First-principles data

At the Boltzmann equation in r2SCAN+U, with Cr's mass set to 69.7 level, CoCr(BO3)2 [R-3] (temperature: 300, mass of: Cr, mass: 69.7) (remark: without scattering by spins) shows an orientation-averaged phonon thermal conductivity at 300 K from the Boltzmann transport equation using r²SCAN+U and a modified mass for one element of 43.99 W/m-K, a lattice thermal conductivity along the most conductive direction at 300 K from the Boltzmann transport equation (r2SCAN+U, atomic mass of one element changed) of 46.61 W/m-K, a lattice thermal conductivity along the least conductive direction at 300 K (BTE, r2SCAN+U, atomic mass of one element modified) of 38.76 W/m-K, a r²SCAN+U Boltzmann-transport phonon thermal conductivity anisotropy factor (maximum/minimum) at 300 K with one element's atomic mass altered of 1.20, an average κL without isotope scattering at 300 K (r2SCAN+U BTE, one element's mass changed) of 44.66 W/m-K and a lattice thermal conductivity along the a axis at 300 K from the Boltzmann transport equation using r²SCAN+U, with the mass of one element altered of 46.61 W/m-K.